Computed values

AlRuCrHf (space group F-43m), biaxial ε∥ = +0.8%, (111) plane | WC | largest atomic spin magnetic moment 2.786 μB
Bi3NaO4Cl2 (space group Amm2) | r2SCAN shifted to the HSE06 gap | static refractive index n(0) 2.15 | high-frequency dielectric constant ε∞ 4.61 | n(589 nm) 2.22 | birefringence Δn at long wavelengths 0.121 | birefringence at a wavelength of 589 nm 0.134 | νd 22
C6H3N2SBr (space group P-1), sulfur vacancy, chemical potential limit: equilibrium with host decomposition phases | r2SCAN+rVV10 with HSE06 band edges | ΔHf (EF = E_VBM + Eg/2) 2.61 eV
YMgNO (space group Pca21), in the unit cell of MgLaNO | HSE06 | calculated bandgap 3.20 eV
Mn2CuAu6 (space group P42/mnm) | r2SCAN+SOC | magneto-crystalline anisotropy energy density K_MCA 1.51 MJ/m³ | magnetocrystalline energy 0.69 meV per magnetic atom | anisotropy field 5.5 T | magnetic hardness parameter κ 2.00 | theoretical maximum energy product 95 kJ/m³ | spin part of the magnetisation 0.69 T
GdGa (space group Cmcm), (110) surface, ending in Gd over Ga | r²SCAN | surface energy σ 1.36 J/m2
Bi3AsTe3 (space group P21/m), CB electrons | r2SCAN+SOC (remark: The undoped crystal's own electrons and holes change the coefficient by 10 μV/K or more up to 10²⁰ per cm³ at 300 K, up to 10²⁰ at 600 K and up to 10²⁰ at 900 K, and the second set's often at heavier doping and lower temperature too. Those values hang on the overlap, and on giving electrons and holes the same relaxation time. r2SCAN can close a real gap. HSE06 gives these bands no gap) | Seebeck coefficient (1e+18 cm⁻³ doping, 300 K) -66 uV/K | Seebeck coefficient (1e+19 cm⁻³ doping, 300 K) -69 uV/K | Seebeck coefficient (1e+20 cm⁻³ doping, 300 K) -86 uV/K | Seebeck coefficient (1e+21 cm⁻³ doping, 300 K) -45 uV/K
chalcopyrite InAgS2 (space group I-42d), CB electrons | r2SCAN+SOC (remark: The undoped crystal's own electrons and holes change the coefficient by 10 μV/K or more up to 10¹⁸ per cm³ at 900 K, and the second set's often at heavier doping and lower temperature too. Those values hang on the gap, and on giving electrons and holes the same relaxation time. r2SCAN usually makes a gap too narrow. HSE06 gives these bands a gap of 1.48 eV) | (PF/τ)_max (300 K) 1.4 ×10¹⁰ W/(m K² s) | (PF/τ)_max (600 K) 3.9 ×10¹⁰ W/(m K² s) | (PF/τ)_max (900 K) 7.1 ×10¹⁰ W/(m K² s)
K2HfF6 (space group Fm-3m) | r²SCAN (remark: has imaginary modes; without LO-TO splitting) | highest-frequency Γ mode without LO–TO splitting 604 cm⁻¹
Al2Au2Tb (space group P4/nmm) | r²SCAN | Tb 5d partial density of states at the Fermi level per eV per Tb atom 0.83 | Au 5d partial density of states at the Fermi level per eV per Au atom 0.091 | Al 3p partial density of states at the Fermi level per eV per Al atom 0.36
Cu2GeS3 (space group Fdd2) | r²SCAN | average Cu Bader charge 0.55 e | average Ge Bader charge 1.30 e | average S Bader charge -0.80 e
LiSc2SnO (space group P4/mmm) | r²SCAN | unscreened plasma frequency 2.95 eV | Fermi-surface rms average of vF 3.93 ×10⁵ m/s | product of electrical resistivity ρ and carrier mean free path λ 22.8 ×10⁻¹⁶ Ω m² | minimum unscreened plasma frequency 2.84 eV | ωp,max 3.00 eV | resistivity–mean free path product along the best axis 21.2 ×10⁻¹⁶ Ω m²
InB2P2Sb (space group P3m1) | PET-OMAD-S (machine-learned potential) | G_Hill 48.50 GPa | E_VRH 123.5 GPa | elastic tensor component C11 144.6 GPa | elastic tensor component C12 53.62 GPa | elastic tensor component C13 53.96 GPa | elastic tensor component C33 220.1 GPa
Na4SrLa3Ta2V6O24 (space group C2) | r²SCAN (remark: the magnetic order is undecided) | largest local moment 0.97 μB | magnetisation μ0M 0.18 T | absolute DOS spin polarization at EF 100 % | energy advantage of parallel spin alignment over the best alternative arrangement 0.0 meV per magnetic atom
AuYCaGe (space group F-43m) | r2SCAN+SOC | density of states within about 0.4 eV of the Fermi energy 0.296 states/eV per atom
VInO4 (space group Pnma) | r2SCANh | E_f -2.21 eV atom⁻¹